{"compound": "B2 HfPt", "method": "DFT (r2SCAN)", "unit-cell volume (Z = 1) [Å³]": 36.42}
{"compound": "La4PSTe2", "space_group": "P2/m", "method": "DFT (r2SCAN)", "unit-cell volume (8 atoms) [Å³]": 242.5, "volume per atom [Å³]": 30.31}
{"compound": "Ga2(TeO3)3·3H2O", "space_group": "R3c", "method": "DFT (r2SCAN)", "unit-cell volume (hexagonal axes, 138 atoms) [Å³]": 1537, "volume per atom [Å³]": 11.14}
{"compound": "Cl4CsCuTl", "space_group": "P21/m", "method": "r²SCAN+rVV10", "unit-cell volume [Å³]": 406.3, "number of formula units Z": 2}
{"compound": "Co2O6SnTi", "space_group": "R3", "method": "MACE-MPA-0 (machine-learned potential)", "unit-cell volume (hexagonal axes) [Å³]": 337.7, "number of atoms in the cell": 30, "volume per atom [Å³]": 11.26}
{"compound": "Mg2Ir5AlB2", "space_group": "P4/mbm", "method": "DFT (r2SCAN)", "unit-cell volume (Z = 2) [Å³]": 257.2, "volume per atom [Å³]": 12.86}
{"compound": "C10H8N6Se2Zn", "space_group": "Cmce", "method": "r²SCAN+rVV10", "unit-cell volume [Å³]": 1293, "number of formula units Z": 4}
{"compound": "VMoSiC3", "space_group": "P3m1", "method": "DFT (r2SCAN)", "unit-cell volume [Å³]": 68.87, "number of atoms in the cell": 6, "volume per atom [Å³]": 11.48}